Calculated properties

ISbZn<sub>2</sub> (I-42d, No. 122) by r2SCAN+rVV10 -> volume of the conventional unit cell (16 atoms) 485.1 Å³
Cd3PbSnSe2Te3 (C2) by GGA-PBEsol -> volume of the conventional unit cell 1084 Å³, number of atoms in the cell 40
Al<sub>2</sub>B<sub>6</sub>Cu (R-3m, No. 166) by GGA-PBE -> volume of the conventional unit cell (hexagonal axes) 231.0 Å³, number of formula units Z 3, volume per atom 8.557 Å³
orthorhombic tridymite (silica) (C222<sub>1</sub>, No. 20) by MACE-MPA-0 (machine-learned potential) -> volume of the conventional unit cell 379.3 Å³, number of formula units Z 8
CdZn4O5 (Immm) by r2SCAN meta-GGA -> volume of the conventional unit cell 210.1 Å³, number of atoms in the cell 20
ErS<sub>4</sub>Tl<sub>2</sub>Y (P2/m, No. 10) by r2SCAN+rVV10 -> volume of the conventional unit cell (8 atoms) 203.6 Å³
La<sub>2</sub>Pt<sub>2</sub>Y<sub>3</sub> (P-1, No. 2) by GGA-PBEsol -> volume of the conventional unit cell (Z = 1) 189.5 Å³
Be<sub>2</sub>S<sub>5</sub>SnZn<sub>2</sub> (Imm2, No. 44) by r2SCAN meta-GGA -> volume of the conventional unit cell (20 atoms) 381.7 Å³
NiPdSb<sub>2</sub>Sc<sub>2</sub> (P-4m2, No. 115) by PET-OMAD-S (machine-learned potential) -> volume of the conventional unit cell (Z = 1) 117.5 Å³
CdMn<sub>3</sub>N (Pm-3m, No. 221) by DFT-LDA (remark: not the ground state) -> volume of the conventional unit cell 54.59 Å³, number of atoms in the cell 5
MoN<sub>6</sub>TaW<sub>4</sub> (P-6m2, No. 187) by PET-MAD-S 1.6 (machine-learned potential) -> volume of the conventional unit cell 122.8 Å³, number of atoms in the cell 12, volume per atom 10.23 Å³
Al<sub>4</sub>La<sub>5</sub> (C2/m, No. 12) by r2SCAN meta-GGA -> volume of the conventional unit cell 509.9 Å³, number of formula units Z 2, volume per atom 28.33 Å³
As<sub>3</sub>Ge<sub>3</sub>Rb (Pnma, No. 62) by r2SCAN+rVV10 -> volume of the conventional unit cell (28 atoms) 730.5 Å³, volume per atom 26.09 Å³
lithium zinc arsenide (LiZnAs) (P6<sub>3</sub>/mmc, No. 194) by r2SCAN meta-GGA -> volume of the conventional unit cell 109.1 Å³, number of formula units Z 2
platinum disulfide (PtS<sub>2</sub>) (P-3m1, No. 164) by DFT-LDA -> volume of the conventional unit cell (3 atoms) 49.43 Å³, volume per atom 16.48 Å³
LaPtSc (P4/nmm, No. 129) by r2SCAN meta-GGA -> volume of the conventional unit cell 149.5 Å³, number of formula units Z 2